| formula | symmetry | method | remark | magnetic moment per formula unit [μB] |
|---|---|---|---|---|
| TiLi2TeO6 | No. 13 | HSE06 | - | 0.00 |
| LuLaO3 | No. 8 | r2SCAN | - | 0.00 |
| BeNaPO4 | No. 161 | r²SCAN+rVV10 | - | 0.00 |
| Ti3HfLa2Ba2O10N2 | No. 1 | r2SCAN | - | 0.00 |
| Al2InFe3 | No. 123 | PBEsol | another spin order may be lower | 4.12 |
| Ba2CrNbS6 | Fm-3m | r2SCAN | not the ground state | 2.99 |
| CrN | I41md | r2SCAN | - | 0.00 |
| KTl2CO3Cl | No. 194 | r²SCAN+rVV10 | - | 0.00 |
| Ti2SiN | No. 194 | r2SCAN | - | 0.00 |
| KCaF3 | Cmcm | r2SCAN | - | 0.00 |
| WVO4 | No. 30 | r²SCAN+U | - | 3.0 |
| BaZn2As2O8 | No. 14 | r2SCAN | - | 0.00 |
| cristobalite-type BAsO4 | I-4 | r2SCAN | - | 0.00 |
| In3Te4 | No. 164 | rev-vdW-DF2 | - | 0.00 |
| AlGa2Ni3 | No. 191 | r2SCAN | - | 0.00 |
| Ga3BeSbTe4 | No. 1 | r2SCAN | - | 0.00 |
| SbSiTe3 | No. 148 | vdW-DF3-opt2 | - | 0.00 |
| MnZn5Te6 | P3m1 | PBE | another spin order may be lower | 5.00 |
| sellaite (MgF2) | - | r2SCAN | - | 0.00 |
| VBiSbO6 | No. 15 | r²SCAN+U | - | 1.00 |
| ZnMnSe2 | R3m | r2SCAN | - | 0.00 |
| BaCu(PO4)F | P212121 | r2SCAN | - | 1.00 |
| NbAgSiS4 | No. 91 | r²SCAN+rVV10 | the magnetic order is undecided | 0.00 |
| δ-CuTi | - | PBE | - | 0.00 |